First-principles data

Compound	Symmetry	System	Functional	Remark	Result	measured
MgV2Pt9	P4/mmm	-	r2SCAN meta-GGA	-	V 3d contribution to N(E_F) in states per eV per V atom 0.84; Pt 5d contribution to N(E_F) in states per eV per Pt atom 0.70	-
Mn2GeSe4 olivine	-	-	r2SCAN meta-GGA	-	Mn RMS displacement per axis at 0 K 0.054 angstrom; Ge RMS displacement per axis at 0 K 0.042 angstrom; Se RMS displacement per axis at 0 K 0.044 angstrom	-
SrAg3Se3	R-3	-	r²SCAN+rVV10	-	mean Bader basin volume V_Bader of Ag 21.0 Å³; mean Bader basin volume V_Bader of Sr 18.8 Å³; mean Bader basin volume V_Bader of Se 30.9 Å³	-
AlGa3N4(0 1 0) surface	Pmn2_1	-	r2SCAN meta-GGA	-	surface energy 1.89 J/m^2	-
ScTaIr2Sb2	Pmn21	holes	HSE06 with spin–orbit coupling	-	Seebeck coefficient S at T = 600 K and doping concentration 1e+18 cm⁻³ 565 μV K⁻¹; Seebeck coefficient S at T = 600 K and doping concentration 1e+19 cm⁻³ 367 μV K⁻¹; Seebeck coefficient S at T = 600 K and doping concentration 1e+20 cm⁻³ 177 μV K⁻¹; Seebeck coefficient S at T = 600 K and doping concentration 1e+21 cm⁻³ 57 μV K⁻¹	-
ZrHf2CN2	I4/mmm	-	GGA-PBEsol	-	min. optical phonon freq. at Γ (imag. as negative) 128.3 1/cm; ρ_ph(300 K) in the ab plane 10.26 μΩ cm; ρ_ph(300 K) along c 19.23 μΩ cm; e-ph coupling constant 0.440; electron mean free path at 300 K 9.414 nm	-
ReSeTe	P3m1	-	r²SCAN+rVV10	without LO-TO splitting	top zone-centre optical mode 240 1/cm	-
BiGa2FeO6	R3	-	HSE06 hybrid DFT	not the ground state; doubtful: two programs disagree under PBEsol	calculated band gap 2.74 eV	-
Al3Ag5	P-1	-	r2SCAN meta-GGA	-	unscreened free-electron (Drude) plasma energy 6.93 eV; lowest principal unscreened plasma frequency 6.31 eV; lowest bulk plasmon energy 9.81 eV; localised surface plasmon Q factor (−ε_1/ε_2) for 633 nm light 0.75; fraction of incident sunlight absorbed by an opaque specimen 25 %; VLT (10 nm film) 19 %	-
LaGaOS2	Pbcm	(011) surface, ending in GaS over La, from the bulk band edges	HSE06 hybrid DFT	-	E_vac − E_CBM 2.70 eV	-
K2ReI6 (dipotassium hexaiodorhenate)	P2_1/c	-	r²SCAN+rVV10	-	conduction-band density-of-states effective mass 2.3 mₑ; effective DOS N_c (T = 300 K) 8.5e+19 cm^-3; separation between the lowest conduction band and the next one of the same spin 0.11 eV; valence-band hole effective mass 3.1 mₑ; valence-band density-of-states effective mass 3.3 mₑ; N_v at 300 K 1.5e+20 cm^-3	-
Li2PbGeS4	I-42m	-	PET-OMAD-S (machine-learned potential)	-	V/N 20.3 Å³/atom	-
Sn4Li3Se8(1 1 0) surface	C2/m	-	r²SCAN+rVV10	-	surface energy 0.39 J/m^2	-
amorphous silicon titanium oxide (Ti/(Si+Ti) = 0.19)	-	-	r²SCAN with HSE06's shift	a learned potential made the glass	calculated optical gap E_opt from Tauc extrapolation 4.87 eV; index of refraction (n) for 633 nm light 1.589	-
Os4La7C9	C2/m	-	r2SCAN meta-GGA	-	mean Bader basin volume V_Bader of La 21.8 Å³; mean Bader basin volume V_Bader of Os 23.8 Å³; mean Bader basin volume V_Bader of C 13.1 Å³	-
AcScO3	R-3c	(01-15) surface	r2SCAN meta-GGA	-	surface energy 1.42 J/m^2	-
MnLiKO2	C2/m	-	r²SCAN+U and HSE06	-	high-frequency dielectric constant ε_∞ 3.17; vibrational part of the static dielectric constant 6.29; n 1.78; optical anisotropy Δn 0.057; sub-gap reflectivity R 0.079; electronic polarizability α_e 6.72 Å³ per formula unit	-
CoCaO3	P2_1/m	-	HSE06 hybrid DFT	-	calculated band gap 2.13 eV	-
CeOs4P12	Im-3	-	DFT-LDA	-	calculated lowest direct bandgap 0.21 eV	optical gap 0.3 eV (filled skutterudite, optical)
NbEu3O6(1 0 -1) surface	P2_1/c	top layer O, then O and O	r2SCAN meta-GGA	-	work function Φ 3.15 eV	-
BeBrCl	Ima2	-	HSE06 hybrid DFT	-	calculated lowest direct bandgap 7.07 eV; calculated E_gap with SO coupling 7.01 eV	-
PrMg(110)/PtSi(100) interface, lattice match 3	-	-	r²SCAN+rVV10	-	work of separation (WoS) 3.19 J/m^2; smallest cross-interface atomic separation 2.59 angstrom; work function of PrMg minus that of PtSi -1.61 eV	-
Li2IrCd	I4/mmm	-	LAK	doubtful	density of electronic states g(E) within roughly 0.2 eV on either side of the Fermi level 0.353 states/eV per atom; Fermi velocity averaged over the Fermi surface 6.072 10⁵ m/s	-
Al2SrSe4	Cccm	-	HSE12	-	calculated direct gap E_g,dir 4.404 eV	-
CaAlO4B	Ccc2	Al-on-B antisite defect (AlB)	r²SCAN with HSE06 band edges	-	(1+/0) donor level above the valence band 1.50 eV; (1+/0) donor level below the conduction band 5.08 eV; (0/1-) acceptor level above the valence band 6.29 eV; (0/1-) acceptor level below the conduction band 0.30 eV	-
Nb3TaTi2	P-1	-	r2SCAN meta-GGA	-	V/N 17.7 Å³/atom	-
Zr4CN3	R-3m	-	r²SCAN, from the Fermi surface	-	average plasma frequency 6.85 eV	-
Gd2O3 (gadolinium(III) oxide)	C2/m	-	r2SCAN meta-GGA	-	ΔE_f -3.69 eV/atom	Gd2O3 (Ia-3): formation enthalpy -433.9 kcal/mol, or -3.763 eV/atom (298 K, combustion calorimetry)
AuRh4Mn	P-1	-	GGA-PBEsol	-	crystal density 13.22 g cm⁻³; mean nearest-neighbour distance 2.636 angstrom; lattice parameter along the a axis 3.796 angstrom; b lattice parameter 4.674 angstrom; lattice parameter c 5.426 angstrom; Rh-site bond length averaged over the 12 nearest neighbours 2.699 angstrom	-
SrRu2O8	R-3	-	r2SCAN meta-GGA	-	net magnetic moment μ 0.18 μB/atom	-
PtPd2Ca	R-3m	-	r2SCAN meta-GGA	-	plasma energy 3.20 eV; r.m.s. Fermi speed 3.25 ×10⁵ m/s; resistivity–mean free path product (ρλ) 17.5 ×10⁻¹⁶ Ω m²; plasma frequency along the direction where it is lowest 2.87 eV; maximum Drude plasma frequency 3.35 eV; ρ_0λ along the best axis 15.8 ×10⁻¹⁶ Ω m²	-
KHf2As3O12	R-3c	-	r2SCAN meta-GGA	-	nearest-neighbour As–O distance 1.67 angstrom; nearest-neighbour Hf–O distance 2.05 angstrom; nearest-neighbour K–O distance 2.81 angstrom	-